Simulation summary

At the r2SCAN-L level, BaPtZn3 [I4mm] shows a volume of the conventional unit cell (Z = 2) of 217.1 Å³ and a volume per atom of 21.71 Å³.
At the r²SCAN level, ZrTiN [Pmn21] shows a volume of the conventional unit cell of 85.46 Å³, a number of formula units Z of 2 and a volume per atom of 14.24 Å³.
According to HSEsol, RbTaAs2 [I-42d] has a conventional cell volume (Z = 4) of 557.2 Å³.
At the B3LYP level, CeRu4P12 [Im-3] shows a cell volume V of 541.6 Å³ and a number of formula units Z of 2.
According to r2SCAN+U, tetragonal strontium magnesium molybdenum oxide has a cell volume V of 246.0 Å³ and a number of atoms in the cell of 20.
At the r2SCANh level, In2GeSe4 [I222] shows a cell volume of 427.6 Å³ and a number of formula units Z of 2.
According to PBEsol, MgCdAgInS4 [Cm] has a unit cell volume of 379.6 Å³ and a number of atoms in the cell of 16.
At the r2SCAN+D4 level, GeTe (germanium(II) telluride) [Pnma] shows a conventional cell volume (Z = 4) of 229.6 Å³.
According to LDA, WC-type tantalum(IV) carbide has a cell volume of 22.20 Å³ and a number of formula units Z of 1.
According to r²SCAN, Zr8Ga4CN3 [P-3m1] has a unit cell volume of 261.3 Å³ and a number of formula units Z of 1.
At the r²SCAN level, SrCu2Sn2Bi4 [P21/m] shows a unit cell volume (18 atoms) of 513.5 Å³.
At the r²SCAN level, TaW3O9F3 [R32] shows a volume of the conventional unit cell (hexagonal axes, 48 atoms) of 690.7 Å³.
At the r²SCAN level, MnTi2O4 [Pnnm] shows a unit cell volume (Z = 8) of 626.1 Å³.
According to PBEsol, orthorhombic plumbous chloride has a volume of the unit cell of 306.0 Å³ and a number of atoms in the cell of 12.
According to PET-MAD-S 1.6 (machine-learned potential), wurtzite aluminium nitride [P63mc] has a unit cell volume of 41.63 Å³, a number of atoms in the cell of 4 and a volume per atom of 10.41 Å³.
According to LDA, trigonal trimagnesium diarsenide has a unit cell volume of 103.1 Å³ and a number of formula units Z of 1.